Compound, Symmetry, Functional, Th-6d N(EF) per eV per Th atom, Th-5f N(EF) per eV per Th atom, Pu-6d N(EF) per eV per Pu atom, Pu-5f N(EF) per eV per Pu atom, Se-4p N(EF) per eV per Se atom
Pu3ThRb4Se8, R-3m, r2SCAN+rVV10, 0.10, 0.11, 0.16, 2.82, 0.023